| crystal | symmetry | functional | result |
|---|---|---|---|
| Al3BPAsSb2 | Amm2 | HISS | volume of the conventional unit cell 359.3 Å³; number of atoms in the cell 16; volume per atom 22.46 Å³ |
| Mn2TiO6 | P42/mnm | r²SCAN | volume of the conventional unit cell (18 atoms) 172.6 Å³ |
| CeRu2Si2 (cerium ruthenium silicide) | I4/mmm | MACE-MPA-0 (machine-learned potential) | volume of the conventional unit cell (10 atoms) 172.3 Å³ |
| GaCrIrO6 (gallium chromium iridium oxide) | P42nm | r2SCAN+U | volume of the conventional unit cell 181.8 Å³; number of formula units Z 2 |